[the Bethe-Salpeter equation (on r2SCAN's bands)] triclinic VNICl3 (space group P-1, no. 2): total oscillator strength of the first bright exciton = 0.25 per nm³, height of the lowest singlet exciton above the lowest triplet = 240.6 meV, binding energy of the lowest singlet exciton by the Bethe-Salpeter equation = 1.122 eV, height of the first bright exciton above the lowest singlet = 660 meV
[the Bethe-Salpeter equation (on r2SCAN's bands)] monoclinic RbNaTiSe3 (space group C2/c, no. 15): total oscillator strength of the first bright exciton = 0.59 per nm³, best-polarised oscillator strength of the first bright exciton = 1.8 per nm³, binding energy of the lowest singlet exciton by the Bethe-Salpeter equation = 0.381 eV, height of the first bright exciton above the lowest singlet = 0.000 meV, separation of the lowest singlet from the first that isn't dark = 0.000 meV
[the Bethe-Salpeter equation (on r2SCAN's bands)] AgReO4 (space group I41/a): total oscillator strength of the first bright exciton = 0.50 per nm³, height of the lowest singlet exciton above the lowest triplet = 183.2 meV, best-polarised oscillator strength of the first bright exciton = 0.8 per nm³, binding energy of the lowest singlet exciton by the Bethe-Salpeter equation = 0.688 eV, separation of the first bright exciton from the lowest singlet = 90 meV, separation of the lowest singlet from the first that isn't dark = 73 meV
[the Bethe-Salpeter equation (on r2SCAN's bands)] orthorhombic NH4CdCl3 (space group Pnma, no. 62): total oscillator strength of the first bright exciton = 0.85 per nm³, height of the lowest singlet exciton above the lowest triplet = 362.1 meV, best-polarised oscillator strength of the first bright exciton = 2.5 per nm³, binding energy of the lowest singlet exciton by the Bethe-Salpeter equation = 0.768 eV, height of the first bright exciton above the lowest singlet = 75 meV, separation of the lowest singlet from the first that isn't dark = 0.000 meV
[the Bethe-Salpeter equation (on r2SCAN's bands)] monoclinic Rb2Ge2O5 (space group C2/c, no. 15): total oscillator strength of the first bright exciton = 0.29 per nm³, height of the lowest singlet exciton above the lowest triplet = 248.0 meV, best-polarised oscillator strength of the first bright exciton = 0.9 per nm³, binding energy of the lowest singlet exciton by the Bethe-Salpeter equation = 1.210 eV, height of the first bright exciton above the lowest singlet = 249 meV, separation of the lowest singlet from the first that isn't dark = 20 meV
[the Bethe-Salpeter equation (on r2SCAN's bands)] tetragonal CsNa2PS4 (space group I-42m, no. 121): total oscillator strength of the first bright exciton = 0.23 per nm³, height of the lowest singlet exciton above the lowest triplet = 357.6 meV, best-polarised oscillator strength of the first bright exciton = 0.7 per nm³, binding energy of the lowest singlet exciton by the Bethe-Salpeter equation = 1.023 eV, height of the first bright exciton above the lowest singlet = 802 meV
[the Bethe-Salpeter equation (on r2SCAN's bands)] tetragonal NaLi3S2 (space group P4/nmm, no. 129): total oscillator strength of the first bright exciton = 0.71 per nm³, best-polarised oscillator strength of the first bright exciton = 1.1 per nm³, binding energy of the lowest singlet exciton by the Bethe-Salpeter equation = 0.434 eV, height of the first bright exciton above the lowest singlet = 180 meV, separation of the lowest singlet from the first that isn't dark = 180 meV
[the Bethe-Salpeter equation (on r2SCAN's bands)] tetragonal Sr3Zr2O7 (space group I4/mmm, no. 139): total oscillator strength of the first bright exciton = 0.12 per nm³, height of the lowest singlet exciton above the lowest triplet = 4.5 meV, best-polarised oscillator strength of the first bright exciton = 0.2 per nm³, binding energy of the lowest singlet exciton by the Bethe-Salpeter equation = 0.396 eV, height of the first bright exciton above the lowest singlet = 106 meV, separation of the lowest singlet from the first that isn't dark = 89 meV